First-principles data

DFT-r2SCAN gives KSnAs (#186) a cell volume V (6 atoms) of 189.9 Å³.
SOGGA11 predicts that Mn₂Li₃Au₃ (#47) (remark: not the ground state; doubtful: it relaxed to a cell whose proportions differ from the given one's by over 8%) has a volume of the conventional unit cell (8 atoms) of 120.8 Å³ and a volume per atom of 15.09 Å³.
DFT-PBEsol gives Mg₂Rh (#164) a unit cell volume of 97.06 Å³ and a number of formula units Z of 2.
DFT-r2SCAN predicts that PoGa₂Se₄ (#87) has a unit cell volume of 386.1 Å³ and a number of formula units Z of 2.
r2SCAN+U predicts that Ni₉O₈(O₂) (#164) has a unit cell volume of 174.6 Å³, a number of atoms in the cell of 19 and a volume per atom of 9.190 Å³.
SevenNet-0 (machine-learned potential) predicts that Y₂InBiO₇ (#40) has a volume of the conventional unit cell of 616.1 Å³ and a number of atoms in the cell of 44.
DFT-r2SCAN gives Al2H3F3 (R-3) a unit cell volume (hexagonal axes, Z = 6) of 465.1 Å³ and a volume per atom of 9.690 Å³.
DFT-r2SCAN gives B2 NiAl (Pm-3m) a unit cell volume (2 atoms) of 23.48 Å³.
r2SCAN+SOC predicts that Na2ScInI6 (R3) has a unit cell volume (hexagonal axes, 30 atoms) of 1189 Å³.
DFT-r2SCAN gives Bi₃SbF₁₂ (#6) a cell volume V (Z = 1) of 227.7 Å³ and a volume per atom of 14.23 Å³.
DFT-HSE06 predicts that RbCO₃ (#167) has a unit cell volume (hexagonal axes) of 624.2 Å³ and a number of formula units Z of 6.
r2SCAN+rVV10 gives TeSe₂ (#5) a cell volume (6 atoms) of 172.9 Å³.
PET-OMAD-S (machine-learned potential) gives Mg₂PBr (#187) a cell volume V (4 atoms) of 96.78 Å³ and a volume per atom of 24.20 Å³.
revTPSS gives VMo₃Ge₄Si₄ (#44) a cell volume V (24 atoms) of 334.1 Å³.
PET-OMat-S (machine-learned potential) gives Cr₃Fe (#194) a cell volume V (Z = 2) of 91.12 Å³.
PET-OMat-S (machine-learned potential) predicts that MAX-phase Ti₂CGe has a conventional cell volume of 107.5 Å³, a number of formula units Z of 2 and a volume per atom of 13.44 Å³.
r2SCAN+rVV10 gives C₁₈H₁₄Cl₂CoN₄ (#7) a unit cell volume (78 atoms) of 878.3 Å³.
r2SCAN+rVV10 predicts that Sc₂Te₃ (scandium(III) telluride) (#11) has a unit-cell volume (10 atoms) of 299.4 Å³.
DFT-r2SCAN predicts that CuV₂O₆ (copper metavanadate) (#2) has a unit cell volume (9 atoms) of 110.5 Å³.
AM05 predicts that Rb₂BaPtO₄ (#119) has a conventional cell volume of 299.8 Å³ and a number of formula units Z of 2.
DFT-r2SCAN gives Sn₃GeSi₂N₈ (#6) a unit cell volume of 188.7 Å³, a number of atoms in the cell of 14 and a volume per atom of 13.48 Å³.
PET-MAD-S 1.6 (machine-learned potential) gives RbAgHgSe₂ (#119) a unit cell volume of 278.5 Å³ and a number of formula units Z of 2.
DFT-r2SCAN gives La4AuGaO (Cmcm) a unit cell volume (Z = 4) of 767.2 Å³.
DFT-r2SCAN predicts that LaNiBi (#216) has a cell volume V (12 atoms) of 301.3 Å³.